First-principles data

We ran r2SCAN on Y4Mg5Ag (C2/m) and found that its volume per atom is 26 Å³ per atom. We ran r2SCAN on monoclinic In₄Ba₃Ge₂ (C2/m) and found that its interband contribution to ε_2 at 0.5 eV is 19, its interband contribution to ε_2 at 0.75 eV is 14, its interband contribution to ε_2 at 1 eV is 14, its interband contribution to ε_2 at 1.25 eV is 15, its interband contribution to ε_2 at 1.5 eV is 16 and its interband contribution to ε_2 at 2 eV is 17. We ran r2SCAN on orthorhombic Sn₂CaSrO₆ (Pmn2₁) and found that its rms displacement of Sr along the a axis at 298 K is 0.077 angstrom, its root-mean-square displacement of strontium atoms along b at 298 K is 0.079 angstrom, its u_rms of Sr along c at 298 K is 0.077 angstrom, its rms displacement of Ca along the a axis at 298 K is 0.091 angstrom, its root-mean-square displacement of calcium atoms along b at 298 K is 0.081 angstrom and its u_rms of Ca along c at 298 K is 0.083 angstrom. When orthorhombic TaHfMoC₃ (Imm2) is calculated with HSEsol, the calculated band gap is 0.0 eV. We ran r2SCAN on La2Ni4AuP3 (P-4m2) and found that its partial DOS of La 5d states at E_F per eV and La atom is 0.44, its partial DOS of La 4f states at E_F per eV and La atom is 0.087, its partial DOS of Ni 3d states at E_F per eV and Ni atom is 0.64, its partial DOS of Au 5d states at E_F per eV and Au atom is 0.098 and its partial DOS of P 3p states at E_F per eV and P atom is 0.34. When InTaO4 (C2/m) is calculated with AK13, the orientationally averaged electronic relative permittivity ε_r,∞ is 3.751 and the static refractive index n(0) averaged over directions is 1.937. When NbFe4Ga (F-43m) is calculated with r2SCAN, the L* is 80, the CIELAB a* is -3, the CIELAB b* is 3 and the CIELAB chroma C* is 4. When tetragonal Ru₂O₅ (P4₂/mnm) is calculated with r2SCAN, the calculated band gap is 0.0 eV. We ran r2SCAN on LaRh2SnP (P4/nmm) and found that its Sn 5s electron count per atom (filled states) is 1.3, its centroid of the occupied Sn 5s PDOS (E_F = 0) is -8.05 eV, its Sn 5p electron count per atom (filled states) is 2.7, its centroid of the occupied Sn 5p PDOS (E_F = 0) is -3.64 eV, its P 3p electron count per atom (filled states) is 3.5 and its centroid of the occupied P 3p PDOS (E_F = 0) is -4.65 eV. We ran the study of a defect (r²SCAN, along one configuration coordinate) on the N_O defect in orthorhombic Ga₂Al₄O₁₀ (Pnnm) and found that its full width at half height of the defect luminescence band at 300 K is 0.83 eV and its defect electron-phonon coupling strength (Huang-Rhys S) is 16.3. When cubic AlCoMnTa (F4̄3m) is calculated with r2SCAN, the frequency of the strongest IR mode is 214 1/cm, the maximum IR mode intensity is 2358 km/mol, the total IR intensity is 4416 km/mol and the frequency of the highest polar LO mode is 382 1/cm. We ran r²SCAN+rVV10 on monoclinic GaZnTe₂I (Cm) and found that its ρ is 5.36 g/cm3 and its cohesive energy of the solid is 2.73 eV atom⁻¹. We ran r2SCAN on La5Ag4Al (P4/mmm) and found that its lattice parameter a is 3.792 angstrom, its lattice constant c is 19.27 angstrom, its ρ is 6.911 g/cm3 and its average nearest-neighbor distance ⟨d_NN⟩ is 3.295 angstrom. We ran r2SCAN on zeta-V2O5 (C2/m) (at 600 K) and found that its phonon frequency below which 50% of the heat is carried for a grain size of 100 nm is 84 1/cm and its phonon frequency below which 90% of the heat is carried for a grain size of 100 nm is 451 1/cm. We ran r2SCAN on Ca2PdZn4Ge3 (P-4m2) and found that its Ge 4p electron count per atom (filled states) is 4.0 and its centroid of the occupied Ge 4p PDOS (E_F = 0) is -2.92 eV. When monoclinic Zr₂NpSr₃N₆ (C2/m) is calculated with r2SCAN, the E_f is -1.5 eV atom⁻¹. We ran r²SCAN+rVV10 on the (130) surface plane of orthorhombic ZnDyCsSe₃ (Cmcm) (top layer Zn, then Cs) (remark: 4f levels left out) and found that its isotropic part of the surface stress tensor (positive for tension) is 0.3 N/m. We ran PET-OMAD-S (machine-learned potential) on monoclinic Ca₃SrGe₄ (Cm) (+2% axial strain in the [100] direction) and found that its lowest zone-centre optic mode frequency (negative when imaginary) is 79.53 1/cm. When tetragonal Sn₂Ni₂Ca (I4/mmm) is calculated with r2SCAN, the interband contribution to ε_2 at 0.5 eV is 43, the interband contribution to ε_2 at 0.75 eV is 25, the interband contribution to ε_2 at 1 eV is 13, the interband contribution to ε_2 at 1.25 eV is 11, the interband contribution to ε_2 at 1.5 eV is 8.3 and the interband contribution to ε_2 at 2 eV is 8.7. We ran r2SCAN on orthorhombic Al₄FeSc (Pmma) (remark: metallic, and in good metals electrons carry most of the heat) and found that its K/G is 1.47, its longitudinal wave speed c_L is 7.23 km/s, its shear wave velocity is 4.32 km/s, its average speed of sound is 4.78 km/s, its Debye temp. is 563 K and its κ_min is 1.4 W/mK. We ran r2SCAN on Gd3Pd2 (P21/c) and found that its largest spin magnetic moment in an atom-centered sphere is 7.20 μB and its total energy of the lowest non-AM ordering minus that of the lowest AM ordering is -21 meV per magnetic atom. When rhombohedral AgPdLaMg (R3m) is calculated with r2SCAN, the E_f is -0.5 eV atom⁻¹. When orthorhombic AlGaSc (Pnma) is calculated with r2SCAN, the nearest-neighbour Ga–Al distance is 2.54 angstrom and the nearest-neighbour Sc–Ga distance is 2.83 angstrom. When the V_Re defect in triclinic Re₃TlSe₄Cl₂ (P1̄) (Wyckoff position 2i (0.28, 0.42, 0.02)) is calculated with HSE06, the double acceptor level (2−/−) above E_v is 1.56 eV, the double acceptor level (2−/−) below E_c is 0.63 eV, the triple acceptor level (3−/2−) above E_v is 2.09 eV and the triple acceptor level (3−/2−) below E_c is 0.09 eV.